According to r2SCAN+rVV10, P63/mmc Zr(10-10) on I222 Ag2BaSnSe4(010) (remark: this method failed a lab check: work of separation) has an ideal work of separation of 2.60 J/m2.